Crystal & Space group & Case & experimental value & Theory & Remark & Result \\
\hline
PrMn2Si2 & I4/mmm & (001) surface, ending in half a plane of Pr over Si & - & r2SCAN & - & outward shift δz of outer Pr atoms with respect to mid-slab -0.21 Å \\
Ta-Rh-Pd compound Ta3Rh3Pd2 & #47 & - & - & r2SCAN & - & real part of the dielectric constant at a wavelength of 633 nm 0.34; absorptive part ε2 of the complex permittivity for 633 nm light 34 \\
Ba(NH3)2(BH4)2 & #30 & - & - & r2SCAN+rVV10 & - & Ps 0.0 μC/cm²; upper bound on the polarization switching barrier 0.4 meV atom⁻¹; upper bound on the polar well depth 0.4 meV atom⁻¹; energy difference ΔE (non-polar reference minus polar structure) 0.4 meV atom⁻¹ \\
CaCu5-type YCo5 & - & - & density 7.59 g/cm³ (hexagonal) & r2SCAN & - & ρ 7.71 g/cc; signed distance to the hull of all other phases (positive above) 24 meV atom⁻¹; cohesive energy of the solid 4.70 eV per atom \\
ordered Cd0.5Zn0.5Te0.25Se0.75 & #5 & mobile holes (h⁺) & - & r2SCAN+SOC & - & 300 K Seebeck coefficient when doped to 1e+18 carriers per cubic centimeter 466 μV/K; 300 K Seebeck coefficient when doped to 1e+19 carriers per cubic centimeter 278 μV/K; 300 K Seebeck coefficient when doped to 1e+20 carriers per cubic centimeter 126 μV/K; 300 K Seebeck coefficient when doped to 1e+21 carriers per cubic centimeter 42 μV/K \\
Dy-Cu-Pb compound DyCu2Pb2 & #139 & - & - & PET-OMat-S (machine-learned potential) & - & enthalpy of formation -0.01 eV per atom \\
erbium sulfide (Er5S7) & #12 & - & - & r2SCAN & - & ħω_p 2.25 eV; vF,rms 6.27 ×10⁵ m/s; product of electrical resistivity ρ and carrier mean free path λ 62.4 ×10⁻¹⁶ Ω m²; smallest principal plasma frequency 0.97 eV; maximum plasma frequency 3.42 eV; resistivity–mean free path product along the best axis 27.9 ×10⁻¹⁶ Ω m² \\
scandium cobalt germanide (ScCo2Ge4) & #62 & - & - & r2SCAN & - & number of 4p electrons per germanium atom in filled states 2.8; EF-referenced center of mass of the occupied Ge 4p partial DOS -4.18 eV \\
Ba2P2O7 & Pnma & - & - & r2SCAN & - & B/G 2.08; vl 4.85 km/s; transverse elastic wave velocity vt 2.62 km/s; Debye sound velocity vD 2.93 km/s; Debye temperature 342 K; κL,min 0.87 W/m-K \\
zinc iron gallium oxide (Zn3Fe8GaO16) & #6 & - & - & r2SCAN+U & - & Ga-site Vzz 1.64 ×10²¹ V/m²; Ga quadrupolar asymmetry parameter ηQ 0.60; magnitude of CQ(Ga) 6.78 MHz; Ga NQR frequency ν_NQR (highest line) 3.59 MHz \\
strontium tin arsenide (Sr3SnAs4) & #62 & arsenic monovacancy (V_As), Wyckoff site 4c, atomic coordinates 0.18, 0.25, 0.79 & - & r2SCAN+rVV10 with HSE06 band edges & further charges may be stable & ε(+1/-1) − Ev 0.98 eV; Ec − ε(+1/-1) 0.16 eV \\
lanthanum molybdenum oxide (La6MoO12) & #148 & at 6 gigapascals & - & r2SCAN & - & cell volume per atom 15.3 Å3/atom \\
Ba-In compound BaIn & #65 & - & - & r2SCAN & - & average QTAIM atomic volume of Ba 31.3 Å³; average QTAIM atomic volume of In 44.2 Å³ \\
Pt2Ni3Al5 & P4/mmm & - & - & PBEsol & - & cell volume per atom 12.8 Å3/atom \\
copper germanium sulfide & #44 & interstitial hydrogen (H_i), in the growth limit that most favours this defect & - & r2SCAN with HSE06 band edges & further charges may be stable & E_f(q = +1, EF = E_VBM) 1.18 eV; E_f(q = -1, EF = E_VBM) 2.39 eV \\
Ti2Co2Ag & P4/mbm & on the lattice of Hf2Co2Ag & - & PET-OMat-S (machine-learned potential) & - & Voigt–Reuss–Hill shear modulus 29.36 GPa; Hill-averaged Young's modulus 77.64 GPa; elastic stiffness c11 109.4 GPa; elastic stiffness c12 64.38 GPa; elastic stiffness c13 51.61 GPa; elastic stiffness c33 103.0 GPa \\
Y8ON & #2 & superlattice with 2/2 periodicity & - & PBEsol & - & cell volume per atom 27.7 Å3/atom \\
K2Zn2O3 & P21/c & interstitial Ag & - & a hydrogen-like model (on r2SCAN's band mass) & a hydrogen-like estimate & donor level below the CBM 0.04 eV \\
lithium niobium chloride (Li2NbCl6) & #58 & - & - & HSE06 & - & calculated Eg 1.72 eV \\
amorphous Se0.74In0.17Sn0.09 & - & - & - & r2SCAN with HSE06's shift & a learned potential made the glass & refractive index at a wavelength of 1550 nm 3.036 \\
8H-zinc sulfide & - & zinc-on-sulfur antisite defect (Zn_S), Wyck. 2b, frac. coords. 1/3 2/3 0.22 & - & r2SCAN with HSE06 band edges & - & zero-phonon energy for hole capture at a centre of charge +1 1.70 eV; reorganization energy for hole capture by the q = +1 defect 0.56 eV; mean phonon energy ħω for hole capture at q = +1 25 meV; lower limit of the Huang-Rhys parameter for hole capture at q = +1 22.0; classical barrier for nonradiative hole capture in charge state +1 0.59 eV; free-to-bound emission peak (radiative hole capture, initial q = +1) 1.14 eV \\
PbHfO3/KTaO3, (001) orientation, at the in-plane lattice constant of Sr0.5Ca0.5ZrO3 & - & - & - & a dielectric-dependent hybrid+SOC & this method failed a lab check: barrier for electrons & conduction band offset Ec(KTaO3) − Ec(PbHfO3) -0.652 eV \\
lanthanum platinum silicide (LaPtSi) & #187 & - & - & r2SCAN & - & CIE L* 77; a* (CIELAB colour) 4; CIELAB b* (+ yellow, − blue) 19; metric chroma C*ab 19 \\
calcium magnesium sulfide (CaMgS2) & #166 & - & - & perturbation theory (r2SCAN) & - & electronic relative permittivity εel provided to AMSET 4.8 \\
1T-vanadium diselenide & - & - & - & r2SCAN+rVV10 & the magnetic order is undecided & maximum magnetic moment on an individual atom 1.23 Bohr magnetons; saturation magnetization 0.20 T; magnitude of the spin polarization at the Fermi level 83 %; energy gain of the FM state over the most stable alternative spin configuration 3 meV per magnetic atom \\
holmium nickel germanide (HoNiGe3) & #65 & - & - & r2SCAN & - & density of states at the Fermi level 0.25 per eV per atom \\
Ag2SbS3 & Imm2 & - & - & optB88-vdW & - & enthalpy of formation -0.20 eV per atom \\
C4H6O2 & Fdd2 & at 8 GPa & - & r2SCAN+D3(BJ) & - & mh* (harmonic average over directions) 1.592 mₑ \\
tin disulfide & #122 & - & - & HSE06 with spin-orbit coupling & - & n-region electron density-of-states mass mde 0.42 mₑ; calculated excess of the smallest direct bandgap over the fundamental bandgap 0.00 eV \\
LaGe–GaN(10-10) interface & - & - & - & r2SCAN with HSE06 band edges & this method failed its lab check & Schottky barrier height for electrons 1.01 eV; Schottky barrier height for holes 2.14 eV \\
amorphous Si78C13N9 at 2.483 g/cm³ & - & - & - & r2SCAN+rVV10 & a learned potential made the glass & hydrostatic pressure -2.4 GPa \\
Nb(110)/monolayer Sb2Te3 contact & - & - & - & r2SCAN+rVV10 with HSE06 band edges & the sheet didn't stay whole; this method failed a lab check: a barrier's change between two contacts, against spectra & Schottky barrier height for electrons 0.028 eV; Schottky barrier height for holes 0.706 eV \\